Formula	Space group	Method	Other spins edge below the valence band top [eV]	Other spins edge above the conduction band bottom [eV]
strontium europium chloride (Sr3EuCl8)	I4/mmm, no. 139	r2SCAN+rVV10	4.07	0.20
rubidium lithium uranium chloride (Rb2LiUCl6)	Fm-3m, no. 225	r2SCAN+U	3.25	0.05
sodium lithium niobium chloride (NaLiNbCl6)	P-31c, no. 163	r2SCAN+rVV10	2.49	0.45
haydeeite (Cu3Mg(OH)6Cl2)	-	r2SCAN+U+rVV10	0.34	2.03
Mg30CoMnO32	P4/mmm	r2SCAN+U	1.10	1.08
Eu2(CO3)3	C2, no. 5	r2SCAN	0.42	4.00
AcCmV2O8	I-4m2, no. 119	r2SCAN	0.49	0.10
bismuth oxide (Bi16O25)	I-42m, no. 121	r2SCAN	0.12	1.41
ordered lithium ferrite (LiFe5O8)	-	r2SCAN+U	0.35	0.52
Ca3Cr3(PO4)4	P-1	r2SCAN+U	0.32	0.03
calcium nickel uranium sulfide (CaNiUS3)	Cmcm, no. 63	r2SCAN	0.43	0.38
RbPuGe2Cl8	P-1, no. 2	r2SCAN+U	0.70	1.45
cobalt manganese gallium oxide (CoMnGaO4)	P4_122, no. 91	r2SCAN+U	1.49	1.64
LiTl3Cr2Cl9	P-3m1	r2SCAN+U	1.80	2.20
potassium sodium plutonium iodide (K3Na3PuI8)	R-3m, no. 166	r2SCAN+U	3.41	0.13
potassium plutonium vanadium oxide (KPuV2O8)	C2/m, no. 12	r2SCAN+U	0.41	0.58